First-principles data

## Pb5Se4Te (C2/m)
DFT (r2SCAN) results
volume of the unit cell: 609.9 Å³
number of formula units Z: 2

## K2NaSbSeS3 (Cmc21)
r²SCAN+rVV10 results
volume of the unit cell: 861.1 Å³
number of formula units Z: 4
volume per atom: 26.91 Å³

## Al₄P₃As (I-42m, #121)
GFN1-xTB (tight binding) results
volume of the unit cell: 342.9 Å³
number of formula units Z: 2
volume per atom: 21.43 Å³

## ZrOS (zirconium oxysulfide) (P3m1, #156)
HSE06+D3 results
volume of the unit cell: 48.18 Å³
number of formula units Z: 1

## Bi2OS2 (P4/nmm)
r²SCAN+rVV10 results
volume of the unit cell (Z = 2): 217.3 Å³

## Hf5AuBi2 (Pnma)
r²SCAN+rVV10 results
volume of the unit cell: 704.0 Å³
number of formula units Z: 4

## ScInS₂ (R3m, #160)
hybrid DFT (HSE06) results
volume of the unit cell (hexagonal axes): 273.1 Å³
number of atoms in the cell: 12
volume per atom: 22.76 Å³

## BaCa₂Sb₂ (P-3m1, #164)
DFT (PBEsol) results
volume of the unit cell: 188.0 Å³
number of formula units Z: 1